r2SCAN gives BaAgSnSb (Cmcm) a unit-cell volume (16 atoms) of 482.2 Å³.

r2SCAN predicts that SiGe (Pmna) has a unit-cell volume of 171.1 Å³ and a number of atoms in the cell of 8.

r2SCAN gives KOsO3 (Pm-3m) a unit-cell volume of 58.95 Å³, a number of formula units Z of 1 and a volume per atom of 11.79 Å³.

r²SCAN+rVV10 predicts that RbKAu4As2 (I-4) has a unit-cell volume of 506.9 Å³ and a number of formula units Z of 2.

PBE predicts that Li3Au (Fm-3m) has a unit-cell volume of 248.5 Å³, a number of formula units Z of 4 and a volume per atom of 15.53 Å³.

r2SCAN gives In2AlGaPAs3 (Pmm2) a unit-cell volume of 198.5 Å³ and a number of formula units Z of 1.

r2SCAN predicts that Mg2LiInS4 (I-42m) has a unit-cell volume of 364.5 Å³, a number of formula units Z of 2 and a volume per atom of 22.78 Å³.

PET-OMat-S (machine-learned potential) gives Ca3Fe2PbO9 (P-3m1) a unit-cell volume (Z = 1) of 191.9 Å³.

r2SCAN gives ScSbO3 (R3m) a unit-cell volume (hexagonal axes) of 221.8 Å³, a number of atoms in the cell of 15 and a volume per atom of 14.79 Å³.

MACE-MPA-0 (machine-learned potential) gives PdAu6BiIn2 (P3m1) a unit-cell volume (10 atoms) of 220.2 Å³.

r2SCAN gives YTa2Ge2 (I4/mmm) a unit-cell volume (Z = 2) of 194.0 Å³.

r²SCAN+U gives CoMnSc2O6 (P31m) a unit-cell volume (30 atoms) of 325.2 Å³.